DFT results

At the r2SCAN+rVV10 level, CdClI in P3m1 shows a lowest zone-center optical phonon frequency (negative if imaginary) of 81.00 1/cm.

At the DFT (r2SCAN) level, LaTiSi in P4/nmm shows a volume per atom of 23.4 Å³/atom.